DFT results

Calculations on Ca₂LaCu₄Si₄ (Immm) with DFT (r2SCAN) yield an ε″ (interband, 3 eV) of 9.6 and an ε″ (interband, 5 eV) of 7.5.
Calculations on CaSc₄Al₅ (P4/mmm) with DFT (r2SCAN) yield an ε″ (interband, 3 eV) of 13 and an ε″ (interband, 5 eV) of 5.2.
With DFT (r2SCAN), we obtain for VFeRuIr (Pmmm) an ε″ (interband, 0.5 eV) of 80, an ε″ (interband, 0.75 eV) of 58, an ε″ (interband, 1 eV) of 54, an ε″ (interband, 1.25 eV) of 53, an ε″ (interband, 1.5 eV) of 51 and an ε″ (interband, 2 eV) of 41.
Calculations on Ag₂Sb (C2/m) with DFT (r2SCAN) yield an ε″ (interband, 3 eV) of 15 and an ε″ (interband, 5 eV) of 4.7.
With DFT (r2SCAN), we obtain for NdNiGa (Pnma) an ε″ (interband, 0.5 eV) of 64, an ε″ (interband, 0.75 eV) of 39, an ε″ (interband, 1 eV) of 32, an ε″ (interband, 1.25 eV) of 22, an ε″ (interband, 1.5 eV) of 20 and an ε″ (interband, 2 eV) of 21.
With DFT (r2SCAN), we obtain for Rb₄Hg₂O (C2/m) an ε″ (interband, 0.5 eV) of 18, an ε″ (interband, 0.75 eV) of 8.7, an ε″ (interband, 1 eV) of 7.1, an ε″ (interband, 1.25 eV) of 6.7, an ε″ (interband, 1.5 eV) of 4.9 and an ε″ (interband, 2 eV) of 3.2.
With DFT (r2SCAN), we obtain for HfTi₂Mo (Immm) an ε″ (interband, 0.5 eV) of 76, an ε″ (interband, 0.75 eV) of 45, an ε″ (interband, 1 eV) of 40, an ε″ (interband, 1.25 eV) of 32, an ε″ (interband, 1.5 eV) of 24 and an ε″ (interband, 2 eV) of 22.
Calculations on Ca₄Au₃As (I4/mmm) with DFT (r2SCAN) yield an ε″ (interband, 0.5 eV) of 25, an ε″ (interband, 0.75 eV) of 8.2, an ε″ (interband, 1 eV) of 6.8, an ε″ (interband, 1.25 eV) of 11, an ε″ (interband, 1.5 eV) of 16 and an ε″ (interband, 2 eV) of 22.
Calculations on Ba₂Pt₇Al₁₂ (P-6) with DFT (r2SCAN) yield an ε″ (interband, 3 eV) of 14 and an ε″ (interband, 5 eV) of 7.2.
Calculations on Y₂PtZn (P2₁/m) with DFT (r2SCAN) yield an ε″ (interband, 0.5 eV) of 66, an ε″ (interband, 0.75 eV) of 57, an ε″ (interband, 1 eV) of 39, an ε″ (interband, 1.25 eV) of 30, an ε″ (interband, 1.5 eV) of 22 and an ε″ (interband, 2 eV) of 11.
Calculations on Ca₇Mg₆Si₁₄ (P6/mmm) with DFT (r2SCAN) yield an ε″ (interband, 0.5 eV) of 4.6, an ε″ (interband, 0.75 eV) of 7.6, an ε″ (interband, 1 eV) of 10, an ε″ (interband, 1.25 eV) of 8.3, an ε″ (interband, 1.5 eV) of 12 and an ε″ (interband, 2 eV) of 13.
Calculations on Y₄Mg (I4/mmm) with DFT (r2SCAN) yield an ε″ (interband, 0.5 eV) of 36, an ε″ (interband, 0.75 eV) of 31, an ε″ (interband, 1 eV) of 25, an ε″ (interband, 1.25 eV) of 28, an ε″ (interband, 1.5 eV) of 19 and an ε″ (interband, 2 eV) of 16.